DFT results

FeCoSn4 in I422 by r2SCAN -> cell volume (12 atoms) 228.5 Å³
Zr5ReOs4 in R-3m, rhombohedral by r2SCAN -> cell volume (hexagonal axes) 527.1 Å³, number of atoms in the cell 30
Cd2SeTe in P4/nmm, tetragonal by vdW-DF3-opt1 -> cell volume 199.8 Å³, number of formula units Z 2
WRu6Si5 in Cmmm, orthorhombic by r2SCAN+SOC -> cell volume (24 atoms) 310.1 Å³
HgCdTe2 in P-4m2, tetragonal by r2SCAN -> cell volume 283.3 Å³, number of atoms in the cell 8
BiSbSeTe2 in Cm, monoclinic by PBE -> cell volume (Z = 4) 674.0 Å³
RhAg5 in P4/mmm, tetragonal by r2SCAN+rVV10 -> cell volume 97.95 Å³, number of atoms in the cell 6
SnZrSe4 in C2/m, monoclinic by r2SCAN+rVV10 -> cell volume 319.0 Å³, number of formula units Z 2, volume per atom 26.59 Å³
BePb3S3Se in Pmmm, orthorhombic by PET-MAD-S 1.6 (machine-learned potential) -> cell volume 193.5 Å³, number of atoms in the cell 8
chalcopyrite magnesium silicon phosphide by PET-OMat-S (machine-learned potential) -> cell volume (16 atoms) 338.7 Å³
Cs2K2CdP2 in R-3m, rhombohedral by HSE06 -> cell volume (hexagonal axes, 21 atoms) 870.3 Å³
β-lithium phosphate by PET-OMat-S+D3(BJ) (machine-learned potential) -> cell volume 151.6 Å³, number of atoms in the cell 16
Zn6S2Se3Te in P3m1, trigonal by Stillinger-Weber (force field) -> cell volume (12 atoms) 275.0 Å³, volume per atom 22.91 Å³
Sc2OsAu in P4/mmm, tetragonal by HSE06 -> cell volume 71.65 Å³, number of atoms in the cell 4
NaBa2VO5 in P2_1/m, monoclinic by r2SCAN -> cell volume (18 atoms) 298.8 Å³
HgSiS in P3m1 by r2SCAN+rVV10 -> cell volume (3 atoms) 69.61 Å³, volume per atom 23.20 Å³
Al2SiO5 in Imm2 by r2SCAN -> cell volume 173.9 Å³, number of formula units Z 2
galena (lead sulfide) by r2SCAN+SOC -> cell volume (Z = 4) 212.0 Å³, volume per atom 26.50 Å³
strontium orthostannate in Pbam, orthorhombic by r2SCAN+rVV10 -> cell volume (Z = 2) 205.1 Å³
Ti6VC2N5 in R3m, rhombohedral by LAK -> cell volume (hexagonal axes) 411.9 Å³, number of formula units Z 3
CuAu-ordered Ga2PAs in P-4m2 by GFN1-xTB (tight binding) -> cell volume 92.71 Å³, number of formula units Z 1
Zr2FeAs2 in P6_3/mmc, hexagonal by SevenNet-l3i5 (machine-learned potential) (remark: doubtful: it relaxed to a cell whose proportions differ from the given one's by over 8%) -> cell volume 178.6 Å³, number of atoms in the cell 10
Na4B2O5 in C2/c, monoclinic by HSE06 -> cell volume 570.7 Å³, number of atoms in the cell 44, volume per atom 12.97 Å³
LaSc2S4 in Cmcm by r2SCAN+rVV10 -> cell volume (28 atoms) 589.1 Å³
α-quartz SiO2 in P3121 by rigid-ion Morse (force field) -> cell volume (Z = 3) 114.1 Å³
MnRh5Pd2 in I4/mmm, tetragonal by r2SCAN -> cell volume 223.8 Å³, number of formula units Z 2
AgTlSnCl3F3 in P1, triclinic by r2SCAN -> cell volume (9 atoms) 217.5 Å³
HfPdSi in F-43m by AM05 -> cell volume (12 atoms) 217.2 Å³
CeCuSn in P6_3/mmc, hexagonal by SevenNet-0 (machine-learned potential) -> cell volume 139.8 Å³, number of atoms in the cell 6, volume per atom 23.30 Å³
GdMg6Pt3 in P-6m2, hexagonal by r2SCAN -> cell volume 203.2 Å³, number of atoms in the cell 10
In3GaN4 in Cm by r2SCAN -> cell volume 463.9 Å³, number of formula units Z 4, volume per atom 14.50 Å³
pyrite-type ruthenium disulfide by PET-OMAD-S (machine-learned potential) -> cell volume 173.6 Å³, number of atoms in the cell 12